Computed values

amorphous Mo63Si37; r²SCAN (remark: a learned potential made the glass; this method failed its lab check); total thermal conductivity κ_tot at T = 300 K: 5.06 W/m-K; electronic contribution to the thermal conductivity at 300 K: 4.39 W/m-K; lattice thermal conductivity at 300 K: 0.67 W/m-K